Simulation summary

At the r²SCAN level, hexagonal BeMg2O3 (P61) shows a unit cell volume (Z = 6) of 349.2 Å³.
According to r²SCAN, CsLiS (P63/mmc) has a cell volume (Z = 2) of 167.7 Å³ and a volume per atom of 27.94 Å³.
At the r²SCAN level, CaLaRhCu (Amm2) shows a volume of the unit cell of 187.9 Å³, a number of atoms in the cell of 8 and a volume per atom of 23.49 Å³.
According to PBEsol, hexagonal GaV3C2 (P63/mmc) has a unit cell volume (Z = 2) of 127.3 Å³ and a volume per atom of 10.61 Å³.
At the r2SCAN+SOC level, cubic GaCuPtSc (F-43m) shows a cell volume V of 245.5 Å³ and a number of formula units Z of 4.
At the PBEsol level, γ'-molybdenum monocarbide shows a unit-cell volume (Z = 4) of 81.65 Å³.
According to PBEsol, tetragonal Al2CsKSi2 (P4mm) has a conventional cell volume of 162.3 Å³ and a number of formula units Z of 1.
According to LDA, orthorhombic AuRbSe (Cmcm) has a volume of the conventional unit cell of 354.8 Å³, a number of atoms in the cell of 12 and a volume per atom of 29.56 Å³.
According to SevenNet-l3i5 (machine-learned potential), trigonal GeSi3O8 (P3) has a volume of the conventional unit cell (12 atoms) of 200.2 Å³.
At the TM level, alpha-scandium shows a volume of the conventional unit cell of 48.71 Å³, a number of atoms in the cell of 2 and a volume per atom of 24.36 Å³.
At the TPSS level, rhombohedral V2TiC2 (R-3m) shows a unit cell volume (hexagonal axes, 15 atoms) of 158.6 Å³.
According to r²SCAN, SiTi (I-4m2) has a cell volume (4 atoms) of 63.66 Å³.
At the PBEsol level, monoclinic Au2ScLuBa2Te6 (C2/m) shows a cell volume V (24 atoms) of 708.8 Å³.
According to HSE06, triclinic Ga3InO6 (P-1) has a unit cell volume of 227.8 Å³ and a number of formula units Z of 2.
According to PBE0, monoclinic In8Ba8O19 (Cm) has a conventional cell volume of 1210 Å³ and a number of atoms in the cell of 70.
At the r2SCAN+rVV10 level, orthorhombic SnAg5Mg2 (Pbam) shows a volume of the unit cell (Z = 2) of 289.4 Å³ and a volume per atom of 18.09 Å³.